{"compound": "PdPtZn2", "space_group": "#123", "method": "r2SCAN meta-GGA", "D(EF) [per eV per atom]": 0.21}
{"compound": "AgSi23", "space_group": "#223", "method": "r2SCAN meta-GGA", "ΔHf [eV atom⁻¹]": 0.14}
{"compound": "RbAgBr3", "space_group": "I4/m", "system": "neutral Ag vacancy (site 1 of 2), 30-atom cell", "method": "mTASK", "density of states within about 0.4 eV of the Fermi energy [states/eV per atom]": 0.261}
{"compound": "LaCu2GaGe", "space_group": "P4/nmm", "method": "r2SCAN meta-GGA", "D(EF) [per eV per atom]": 0.40}
{"compound": "2H-copper scandium oxide", "space_group": "#194", "system": "temperature: 300", "method": "r2SCAN meta-GGA", "largest principal value of the r2SCAN BTE lattice thermal conductivity tensor at 300 K [W/m·K]": 33.24, "lattice contribution to the thermal conductivity at 300 K (directional average, single isotope per element, r2SCAN + BTE) [W/m·K]": 25.49, "relative weight of four-phonon processes in the scattering of heat-conducting phonons at 300 K (r2SCAN Boltzmann transport) [%]": 12.1, "phonon MFP at 50% of cumulative κL at 300 K from the Boltzmann transport equation with r2SCAN [nm]": 109.7, "c-axis lattice thermal conductivity at 300 K from the Boltzmann transport equation with r2SCAN [W/m·K]": 33.24}
{"compound": "(010)-oriented La4N2SSe2 surface", "space_group": "#12", "system": "t_film = 6.0 Å", "method": "GAM", "remark": "doubtful: it includes the strain energy of another functional's geometry", "surface energy [J/m^2]": 0.88}
{"compound": "C7H6OS", "space_group": "P-1", "method": "r2SCAN+rVV10", "mean Bader atomic volume of carbon [Å3]": 9.6, "mean Bader atomic volume of hydrogen [Å3]": 6.0, "mean Bader atomic volume of oxygen [Å3]": 18.1, "mean Bader atomic volume of sulfur [Å3]": 25.4}
{"compound": "Hf4CoGa3", "space_group": "#25", "method": "r2SCAN meta-GGA", "G-modulus [GPa]": 64.3, "modulus of elasticity [GPa]": 166, "negative ratio of transverse to axial strain": 0.29, "crystallographic density Dx [g/cc]": 11.4, "bulk modulus of elasticity [GPa]": 132, "universal elastic anisotropy index": 3.2}
{"compound": "(0001)-oriented Ba3MgSb2O9 surface", "space_group": "#194", "system": "top layer half a layer of Mg, then BaO3, from the bulk band edges", "method": "HSE06 hybrid DFT", "surface electron affinity [eV]": 0.78}
{"compound": "UPd2Ga", "space_group": "#62", "method": "r2SCAN meta-GGA", "Vzz at the Pd nucleus [×10²¹ V/m²]": -7.78, "asymmetry parameter of the electric field gradient at Pd": 0.60, "modulus of the palladium nuclear quadrupole coupling e²Qq/h [MHz]": 124, "highest ν_NQR(Pd) [MHz]": 35.1, "Vzz at the Ga nucleus [×10²¹ V/m²]": 4.97, "asymmetry parameter of the electric field gradient at Ga": 0.21}
{"compound": "Rh3AsP", "space_group": "I212121", "method": "r2SCAN meta-GGA", "crystallographic density Dx [g/cc]": 9.414, "mean distance to the closest neighbouring atom [Å]": 2.349, "lattice parameter a [Å]": 4.815, "unit cell dimension b [Å]": 4.822, "cell parameter along the c axis [Å]": 12.60, "mean P–neighbor distance (7 nearest neighbors) [Å]": 2.412}
{"compound": "CaYCuS3", "space_group": "#62", "method": "r2SCAN meta-GGA", "volume per atom [Å3/atom]": 21.3}